Task: estimate the r2SCANh result for rhombohedral AlRe$_{3}$O$_{12}$ (No. 146).
Answer: unit cell volume (hexagonal axes) 838.6 Å³ and number of formula units Z 3

Task: estimate the DFT (r2SCAN) result for Ni2IrGa3 (Cmmm).
Answer: unit cell volume 180.1 Å³, number of atoms in the cell 12 and volume per atom 15.01 Å³

Q: What does rVV10 give for triclinic PdGeS$_{4}$ (No. 2)?
A: The cell volume V is 118.6 Å³ and the number of atoms in the cell is 6.

Q: What does DFT (r2SCAN) give for orthorhombic Cd$_{2}$UTcO$_{8}$ (No. 65)?
A: The unit cell volume is 319.9 Å³ and the number of atoms in the cell is 24.

Q: What does optB86b-vdW give for AuSe2Cl (Cmcm)?
A: The conventional cell volume (16 atoms) is 366.7 Å³ and the volume per atom is 22.92 Å³.

Task: estimate the DFT (LDA) result for monoclinic LiBiCl$_{4}$ (No. 12).
Answer: unit cell volume (12 atoms) 282.1 Å³ and volume per atom 23.51 Å³

Task: estimate the DFT (r2SCAN) result for trigonal ordered Ba$_{0.5}$Sr$_{0.5}$CuZn (No. 164).
Answer: cell volume V 149.7 Å³ and number of atoms in the cell 6

Q: What does DFT (r2SCAN) give for monoclinic La$_{2}$PdGa$_{3}$ (No. 8)?
A: The unit cell volume (12 atoms) is 269.9 Å³.

Q: What does DFT (r2SCAN) give for CuGaGe2N4 (I-4)?
A: The volume of the unit cell is 177.8 Å³, the number of atoms in the cell is 16 and the volume per atom is 11.11 Å³.

Task: estimate the DFT (r2SCAN) result for LaPtGe2 (Immm).
Answer: cell volume V 668.2 Å³, number of formula units Z 8 and volume per atom 20.88 Å³

Q: What does MACE-MPA-0 (machine-learned potential) give for monoclinic ordered AlP$_{0.625}$As$_{0.375}$ (No. 6)?
A: The cell volume (16 atoms) is 345.5 Å³.

Task: estimate the SevenNet-0 (machine-learned potential) result for rhombohedral CuMnSe$_{2}$ (No. 166).
Answer: unit cell volume (hexagonal axes) 219.3 Å³ and number of formula units Z 3

Q: What does hybrid DFT (HSE06) give for hexagonal Ta$_{3}$Pd$_{2}$PtIn$_{3}$ (No. 189)?
A: The conventional cell volume (9 atoms) is 159.1 Å³.

Q: What does DFT (r2SCAN) give for trigonal InCrTeO$_{6}$ (No. 150)?
A: The volume of the unit cell (Z = 3) is 307.5 Å³.

Q: What does DFT-PBE give for cubic CdZn$_{3}$Se$_{4}$ (No. 215)?
A: The cell volume is 200.5 Å³, the number of formula units Z is 1 and the volume per atom is 25.07 Å³.

Task: estimate the DFT-PBEsol result for AlAs.
Answer: unit cell volume (Z = 4) 183.4 Å³

Task: estimate the hybrid DFT (HSE06) result for trigonal BaLaCu$_{2}$Zn$_{2}$ (No. 164).
Answer: unit-cell volume (6 atoms) 149.7 Å³ and volume per atom 24.96 Å³

Task: estimate the DFT (r2SCAN) result for monoclinic Ta$_{3}$Nb$_{2}$C$_{4}$N (No. 12).
Answer: volume of the conventional unit cell 222.0 Å³ and number of formula units Z 2

Q: What does hybrid DFT (HSE06) give for Cu2Al3 (Fmmm)?
A: The unit cell volume (Z = 4) is 283.9 Å³.

Q: What does PET-OMAD-S (machine-learned potential) give for triclinic In$_{2}$AlAsSb$_{2}$ (No. 1)?
A: The volume of the conventional unit cell is 182.4 Å³ and the number of formula units Z is 1.

Task: estimate the DFT (r2SCAN) result for trigonal Na$_{2}$CdS$_{2}$ (No. 156).
Answer: conventional cell volume 110.7 Å³, number of atoms in the cell 5 and volume per atom 22.15 Å³

Task: estimate the PBEsol+D3 result for AgAu2InBi2 (P-4m2).
Answer: unit cell volume 144.3 Å³ and number of formula units Z 1

Q: What does DFT (r2SCAN) give for monoclinic Li$_{4}$PtGeO$_{6}$ (No. 5)?
A: The conventional cell volume is 211.9 Å³, the number of atoms in the cell is 24 and the volume per atom is 8.830 Å³.

Task: estimate the DFT (r2SCAN) result for CaCoCrVSe6 (Cm).
Answer: unit cell volume (60 atoms) 1368 Å³ and volume per atom 22.80 Å³

Q: What does r2SCAN+D4 give for triclinic SeOBr$_{2}$ (No. 2)?
A: The cell volume V (Z = 2) is 232.9 Å³.

Task: estimate the SCAN+rVV10 result for trigonal TaWS$_{3}$Te (No. 156).
Answer: conventional cell volume 121.5 Å³ and number of formula units Z 1

Task: estimate the EAM (force field) result for orthorhombic Ag$_{4}$Au$_{2}$Cu (No. 71).
Answer: conventional cell volume 227.3 Å³ and number of atoms in the cell 14

Q: What does DFT-PBEsol give for rhombohedral ordered Mg$_{0.4}$Zn$_{0.6}$S$_{0.8}$Se$_{0.2}$ (No. 160)?
A: The volume of the conventional unit cell (hexagonal axes, 30 atoms) is 635.3 Å³.

Task: estimate the rVV10 result for rhombohedral Sr$_{2}$GeI$_{6}$ (No. 166).
Answer: cell volume V (hexagonal axes, 27 atoms) 1132 Å³ and volume per atom 41.93 Å³

Q: What does hybrid DFT (HSE06) give for trigonal Sr$_{2}$CN$_{2}$F$_{2}$ (No. 164)?
A: The unit cell volume (Z = 1) is 118.4 Å³ and the volume per atom is 16.91 Å³.

Q: What does PET-MAD-S 1.6 (machine-learned potential) give for hexagonal Ti$_{4}$C$_{2}$AsSe (No. 187)?
A: The unit cell volume (8 atoms) is 107.0 Å³ and the volume per atom is 13.37 Å³.

Task: estimate the SOGGA11 result for tetragonal Ti$_{3}$Ni$_{2}$In (No. 123).
Answer: unit cell volume (Z = 1) 98.57 Å³